With MACE-MPA-0 (machine-learned potential), we obtain for MgMo2Ni2Rh (I4mm) a unit cell volume (24 atoms) of 333.3 Å³. With r²SCAN+rVV10, we obtain for α-uranyl oxide (P-3m1) a unit cell volume of 50.68 Å³ and a number of atoms in the cell of 4.